{"formula": "CuISe₂Si", "sg": "Pmn2₁", "xc": "r2SCAN+D4", "total magnetic moment per formula unit [μB]": 0.00}
{"formula": "FeNi", "sg": "R-3m", "xc": "AM05", "net moment per formula unit [μB]": 3.22}
{"formula": "O₆Sr₅Y", "sg": "C2/m", "xc": "r²SCAN", "total spin moment [μB/formula unit]": 0.00}
{"formula": "SSbSc₂", "sg": "R-3m", "xc": "r2SCAN+rVV10", "total magnetic moment [μB per formula unit]": 0.00}
{"formula": "AlBiO₆PbTi", "sg": "P4₂/m", "xc": "GGA-PBEsol", "magnetic moment [μB/formula unit]": 0.00}
{"formula": "CrO₉Sr₃Ti₂", "sg": "Cmmm", "xc": "PBE+U", "remark": "another spin order may be lower", "magnetic moment per formula unit [μB]": 2.1}
{"formula": "Al₂MgSi₂", "sg": "P-3m1", "xc": "optB86b-vdW", "net moment [μB/formula unit]": 0.00}
{"formula": "ThYb", "sg": "Pm-3m", "xc": "r2SCAN+rVV10", "magnetic moment [μB/formula unit]": 0.00}